First-principles data

* WMoIrCu (Pmm2, #25): GGA-PBE unit-cell volume 58.31 Å³, number of formula units Z 1, volume per atom 14.58 Å³
* GaPoCl (Pnnm): r2SCAN+rVV10 unit-cell volume 357.4 Å³, number of atoms in the cell 12
* Pd₂CuSb (Fm3̄m, #225): r2SCAN meta-GGA unit-cell volume (Z = 4) 251.5 Å³, volume per atom 15.72 Å³
* Pd₂Pb₃ (P6₃/mmc, #194): r2SCAN meta-GGA unit-cell volume 240.8 Å³, number of formula units Z 2
* K₂SmP₂S₇ (C2, #5): r2SCAN+rVV10 unit-cell volume (Z = 4) 1251 Å³
* delafossite AgScO₂ (R3̄m, #166): HISS unit-cell volume (hexagonal axes) 165.1 Å³, number of atoms in the cell 12, volume per atom 13.76 Å³
* Hg4SSe2Te (Cm): GGA-PBEsol unit-cell volume (16 atoms) 459.0 Å³
* TaVGe (P4/nmm, #129): MACE-MPA-0 (machine-learned potential) unit-cell volume (6 atoms) 90.98 Å³